{"formula": "stannite Cu₂CdSiTe₄", "sg": "I4̄2m, no. 121", "xc": "r2SCAN", "formation energy per atom [eV atom⁻¹]": -0.23}
{"formula": "Mg₄V₃O₇", "sg": "R3̄, no. 148", "xc": "r²SCANh", "formation energy per atom [eV atom⁻¹]": -2.79}
{"formula": "Sb₄Se₄Br₃Cl", "sg": "Cm, no. 8", "xc": "r²SCAN+D3(BJ)", "formation energy per atom [eV atom⁻¹]": -0.56}
{"formula": "TiZrS₂Se₂", "sg": "P3̄m1, no. 164", "xc": "rVV10", "formation energy per atom [eV atom⁻¹]": -1.33}
{"formula": "LiAgSO₄", "sg": "I4̄, no. 82", "xc": "r2SCAN", "formation energy per atom [eV atom⁻¹]": -1.54}
{"formula": "L12 TiPt3", "sg": "Pm-3m", "xc": "PET-OMAD-S (machine-learned potential)", "formation energy per atom [eV atom⁻¹]": -0.88}
{"formula": "La₂ScNiPt₂C₄", "sg": "Pmm2, no. 25", "xc": "r2SCAN", "formation energy per atom [eV atom⁻¹]": -0.58}
{"formula": "HfZrMoIr", "sg": "P4mm, no. 99", "xc": "MACE-MPA-0 (machine-learned potential)", "formation energy per atom [eV atom⁻¹]": -0.52}